Within HSE06, SrFe2(P2O7)2 (P-1, No. 2) is found to have an ε_inf of 3.03, a refractive index of 1.74, a birefringence of 0.056, a below-bandgap Fresnel reflectance of 0.073 and an electronic polarizability volume of 24.8 Å³ per formula unit. Within r²SCAN, LaRhGe2Si (I4mm, No. 107) is found to have an imaginary dielectric function ε_2 (interband only) at 3 eV of 16 and an imaginary dielectric function ε_2 (interband only) at 5 eV of 9.5. Within HSE06+SOC, LaTe3 (Cmcm) is found to have a relaxation-time-normalized electrical conductivity of the undoped crystal parallel to the a axis at 300 K of 1100 ×10¹⁸ per Ω m s, a relaxation-time-normalized electrical conductivity of the undoped crystal parallel to the a axis at 600 K of 1100 ×10¹⁸ per Ω m s and a relaxation-time-normalized electrical conductivity of the undoped crystal parallel to the a axis at 900 K of 1100 ×10¹⁸ per Ω m s. KCaPdF6 (Imma, No. 74) was studied in r²SCAN, where its formation enthalpy equals -2.76 eV per atom. Fe5Ge (P-3m1, No. 164) was studied in PBEsol+DMFT, where its largest paramagnetic-state d-shell local moment at long times equals 2.348 μ_B and its max. instantaneous d moment equals 2.624 μ_B. K2SmMoO4(PO4) (Ibca, No. 73) (evaluated at temperature T = 300 K) was studied in r²SCAN, where its lattice thermal conductivity equals 0.68 W/m-K, its κ_lat without phonon-isotope scattering equals 0.68 W/m-K, its κ_ph with boundary scattering for 100 nm grains equals 0.66 W/m-K, its phononic thermal diffusivity equals 0.36 mm²/s and its volumetric specific heat at constant volume equals 1.87 MJ/(m³ K). Within HSE06, Al2GeS (I-42d) (remark: doubtful: it includes the strain energy of another functional's geometry) is found to have a formation enthalpy of -0.48 eV per atom. BaMnTeO6 (P312, No. 149) was studied in r2SCAN+U and HSE06, where its static relative permittivity equals 10.6. a Mn3Fe(102) slab (Pmmm, No. 47) was studied in r2SCAN+rVV10, where its work function φ equals 4.41 eV. Within optB86b-vdW, Re2P (Pnma) is found to have a C33 of 512 GPa, a C44 of 212 GPa and a C66 of 179 GPa. NaAg3TiS4 (P-43m, No. 215) was studied in r²SCAN, where its formation enthalpy equals -0.83 eV per atom. Within r²SCAN, SiGeS4 (P2221, No. 17) is found to have a ΔE vs. I-4 order of 3.291 meV/atom. Within r2SCAN+rVV10, a random solid solution of PbxSn1−xS (x = 0.636) (Fm-3m, No. 225) is found to have a V/N of 25.8 A^3/atom. Within r2SCAN+SOC, C8H8ClN3S (P-1, No. 2) is found to have a valence-band spin splitting Δ_v of 0.00 meV, a VB spin-splitting coefficient α of 0.00 eV Å, a SOC-induced conduction-band spin splitting of 0.00 meV and a SOC-induced spin-splitting parameter α (conduction band) of 0.00 eV Å. a Cr2IrO6(211) slab (P42/mnm, No. 136) was studied in r²SCAN, where its work function φ equals 6.07 eV. HgCd3Te4 (P-43m, No. 215) was studied in r2SCAN+rVV10, where its lattice thermal conductivity along the most conductive direction at 300 K (BTE, r2SCAN) equals 1.31 W/m-K.